First-principles data

We ran GGA-PBE on ordered Ga1.5Al0.5BP3 (space group #8) and found that its volume of the unit cell is 419.7 Å³ and its number of atoms in the cell is 24.

We ran r²SCAN on AsCuO4Pb (space group #2) and found that its unit cell volume is 214.8 Å³ and its number of formula units Z is 2.

When HfN4WZr2 (space group #25) is calculated with GGA-PBEsol, the cell volume is 88.96 Å³ and the number of atoms in the cell is 8.

We ran LAK on ordered PbZr0.5Ti0.5O3 (space group #123) and found that its unit cell volume is 137.5 Å³ and its number of atoms in the cell is 10.

When AgAl6PtRu2 (space group #38) is calculated with HISS, the unit cell volume (20 atoms) is 281.6 Å³.

When Fe3RuY2 (space group #194) is calculated with GGA-PBEsol, the unit cell volume is 187.6 Å³ and the number of formula units Z is 2.

We ran r²SCAN on Be3CoS4 (space group P3m1) and found that its volume of the unit cell (16 atoms) is 243.5 Å³.

When cubic GaN is calculated with SevenNet-0 (machine-learned potential), the unit-cell volume (Z = 4) is 93.93 Å³.

We ran HSE on Na2ScGaSe4 (space group P2/m) and found that its cell volume (16 atoms) is 380.5 Å³.

We ran r²SCAN on gray tin (Sn) and found that its unit cell volume is 282.8 Å³, its number of atoms in the cell is 8 and its volume per atom is 35.35 Å³.

When AgBa2Cu (space group #160) is calculated with rev-vdW-DF2, the unit cell volume (hexagonal axes) is 460.3 Å³ and the number of atoms in the cell is 12.

When Ag2MgSc3 (space group #123) is calculated with HSE, the cell volume V is 128.0 Å³ and the number of atoms in the cell is 6.

When Mn2NZn (space group #11) is calculated with r²SCAN, the volume of the conventional unit cell is 94.32 Å³, the number of formula units Z is 2 and the volume per atom is 11.79 Å³.

We ran r²SCAN on LaNa2S3SbTe (space group #6) and found that its unit-cell volume (Z = 1) is 211.7 Å³ and its volume per atom is 26.46 Å³.

When BaLa2MnO6 (space group C2/m) is calculated with r2SCAN+U, the conventional cell volume is 650.0 Å³, the number of atoms in the cell is 40 and the volume per atom is 16.25 Å³.

When CsCuPt2Si (space group #107) is calculated with r²SCAN, the unit cell volume (10 atoms) is 243.7 Å³.

We ran GGA-PBEsol on RuW3 (space group #10) and found that its unit cell volume is 60.66 Å³ and its number of atoms in the cell is 4.

We ran vdW-DF3-opt2 on KNO2 (space group Imm2) and found that its unit cell volume (Z = 2) is 143.7 Å³ and its volume per atom is 17.96 Å³.

We ran SevenNet-0 (machine-learned potential) on Ag5Mg (space group #12) and found that its unit cell volume (12 atoms) is 217.2 Å³ and its volume per atom is 18.10 Å³.

When Ca2S3Y (space group #164) is calculated with LDA, the cell volume V (6 atoms) is 124.6 Å³ and the volume per atom is 20.76 Å³.

We ran r²SCAN on Ta2F (space group Fmmm) and found that its unit cell volume (Z = 4) is 191.4 Å³.

We ran r²SCAN on tetragonal S2Si (space group #122) and found that its volume of the unit cell (12 atoms) is 268.2 Å³ and its volume per atom is 22.35 Å³.

When Nb8Ni (space group #139) is calculated with r²SCAN, the volume of the unit cell (Z = 2) is 309.5 Å³.

When K2P3 (space group #69) is calculated with r²SCAN, the cell volume (40 atoms) is 1148 Å³.